Simulation summary

r2SCAN+rVV10 predicts that C4H9FNO3P (space group P212121) has a Vzz(P) of 5.62 ×10²¹ V/m², an EFG asymmetry (P) of 0.51, a Vzz(N) of 2.68 ×10²¹ V/m², an EFG asymmetry (N) of 0.30, an absolute value of eQV_zz/h at the nitrogen nucleus of 1.32 MHz and a frequency of the uppermost N NQR line of 1.09 MHz. DFT-r2SCAN predicts that zinc molybdate (space group I41/a, No. 88) (at 4 GPa) has a volumetric strain of -4.969 %. DFT-r2SCAN predicts that spinel AgIn5S8 (at 300 K) has an upper cut-off frequency enclosing 50% of the integrated spectral thermal conductivity κ(ω) for 100 nm grains of 43 cm-1 and an upper cut-off frequency enclosing 90% of the integrated spectral thermal conductivity κ(ω) for 100 nm grains of 136 cm-1. r2SCAN+rVV10 with HSE06 band edges predicts that the Ti9Se2(010)/BaHCl(001) interface (remark: this method failed a lab check: a barrier's change between two metals on one substrate) has an n-type Schottky barrier of 1.35 eV and a p-type Schottky barrier of 3.08 eV. r2SCAN with HSE06 band edges predicts that the point defect Ta_{i} in thoreaulite (SnTa2O6) has a number of unpaired electrons in the +5 charge state of 0.00, a number of unpaired electrons in the +4 charge state of 1, a number of unpaired electrons in the +3 charge state of 0.00 and a number of unpaired electrons in the 0 charge state of 1. r2SCAN+U predicts that Cs2LiMnO4 (space group Cmc21, No. 36) (at 300 K) has a median speed of heat-carrying phonons along the lowest-κ direction of 1.2 km s⁻¹ and a median τph (heat carriers, lowest-κ direction) of 8.2 ps. DFT-r2SCAN predicts that Sc8C3S4F (space group R-3m, No. 166) has an intraband plasma frequency of 3.17 eV, an RMS Fermi velocity of 4.48 ×10⁵ m/s, a figure of merit ρ0λ of 24.3 ×10⁻¹⁶ Ω m², a lowest plasma frequency ωp of 3.07 eV, a maximum plasma energy ħω_p of 3.35 eV and a resistivity scaling figure of merit ρλ for the best axis of 21.2 ×10⁻¹⁶ Ω m². DFT-r2SCAN predicts that KNa3In9 (space group Cmce, No. 64) has a number of 3p electrons per potassium atom in filled states of 6.0, a centroid of the occupied K 3p PDOS (E_VBM = 0) of -15.33 eV, a number of 5s electrons per indium atom in filled states of 1.1, a centroid of the occupied In 5s PDOS (E_VBM = 0) of -5.49 eV, a number of 5p electrons per indium atom in filled states of 2.2 and a centroid of the occupied In 5p PDOS (E_VBM = 0) of -2.56 eV. DFT-r2SCAN gives CrB-type calcium monosilicide (space group Cmcm, No. 63) a Drude plasma frequency of 2.7 eV, a vF,rms of 0.44 ×10⁶ m/s, a total DOS at the Fermi level (both spins) of 0.35 per eV per atom, an electron-phonon coupling strength of 0.24, a transport e-ph coupling strength (λtr) of 0.25 and a phonon energy at which the cumulative transport electron-phonon coupling reaches half its total of 25 meV. DFT-HSE06 predicts that the (101) IrAuSn4 surface (space group P4/mmm, No. 123) (15.0 Å film) has a theoretical band gap of 0.00 eV. DFT-r2SCAN predicts that KCoUN3 (space group P21/m, No. 11) has an electron effective mass of 10.00 mₑ. DFT-r2SCAN gives Nb4CoPt3Al4 (space group Pm, No. 6) (-2.4% uniaxial strain along [010]) a theoretical band gap of 0.00 eV. DFT-r2SCAN predicts that ZrTiN (space group C2/m, No. 12) has a real part of the dielectric function at 633 nm of 3.0 and an imaginary part of the dielectric constant at a wavelength of 633 nm of 18. HSE12 predicts that Nb substituting for Zr in HfZrAg2 (space group P4mm) (25% Nb) has a density of states within about 0.4 eV of the Fermi energy of 0.387 states/eV per atom. DFT-r2SCAN gives La2Ru3RhGe4 (space group P-4m2, No. 115) a room-temperature resistivity of 25.0 uOhm cm. DFT-r2SCAN gives Sr2Ca2Sb2O (space group I4/mmm) a net magnetic moment μ of 0.00 μB/atom.